Calculated properties

* BaSrHfS<sub>4</sub> [P2<sub>1</sub>/m, monoclinic]: MACE-MPA-0 (machine-learned potential) unit-cell volume (Z = 2) 421.7 Å³, volume per atom 30.12 Å³